{"formula": "vanadium molybdenum cobalt phosphide (VMo2CoP4)", "sg": "P-3m1", "xc": "r²SCAN", "remark": "With all its spins parallel, the crystal lies 25 meV per spin above this order in r2SCAN, which is far less than in the model. So its spins don't follow the model, and none of these values can be relied on", "average on-site plus induced spin moment μs per V [μB]": 0.92}
{"formula": "MgRhPdAl", "sg": "F-43m", "xc": "r²SCAN", "ΔEf [eV atom⁻¹]": -0.86}
{"formula": "silver iron chromium selenide (AgFeCr4Se8)", "sg": "F-43m", "case": "evaluated at temperature T = 300 K", "xc": "r²SCAN", "lattice thermal conductivity [W m-1 K-1]": 5.4, "lattice thermal conductivity without isotope scattering [W m-1 K-1]": 5.4, "polycrystalline lattice thermal conductivity (100 nm grain size) [W m-1 K-1]": 2.5, "lattice thermal diffusivity [mm²/s]": 2.9, "isochoric heat capacity per unit volume [MJ/(m³ K)]": 1.83, "heat-capacity-weighted anharmonic linewidth (% of frequency)": 1.0}
{"formula": "CrO(SeO4)", "sg": "P-1", "case": "evaluated at temperature T = 600 K", "xc": "r²SCAN", "a-axis lattice thermal conductivity [W m-1 K-1]": 2.1, "lattice thermal conductivity along the b axis [W m-1 K-1]": 2.1, "c-axis lattice thermal conductivity [W m-1 K-1]": 3.0}
{"formula": "potassium lithium manganese bromide (K2LiMnBr5)", "sg": "Cmc2_1", "xc": "r2SCAN+U+rVV10", "Mn quadrupolar coupling constant CQ (absolute value) [MHz]": 6.35, "highest-frequency Mn NQR line [MHz]": 1.75}
{"formula": "Zr2TaNbO8F2", "sg": "P2", "case": "+2.25% biaxial strain in the (001) plane, other dimensions held", "xc": "PET-OMAD-S (machine-learned potential)", "softest optical mode frequency at q = 0 (negative if unstable) [1/cm]": 96.32}
{"formula": "titanium tin oxide (TiSn3O8)", "sg": "Immm", "xc": "r2SCAN shifted to the HSE06 gap", "absorption threshold for vertical transitions at α = 1 μm⁻¹ [eV]": 4.51, "calculated onset energy in excess of the band gap Eg [eV]": 0.74, "absorption threshold for vertical transitions at α = 10 μm⁻¹ [eV]": 4.92, "α_direct at λ = 589 nm [per μm]": 0.00, "ideal PCE at 0.5 μm absorber thickness (direct transitions only) [%]": 0.0}
{"formula": "Ta-W-Sn compound Ta2WSn", "sg": "Ama2", "xc": "HSE06", "calculated energy band gap [eV]": 0.00}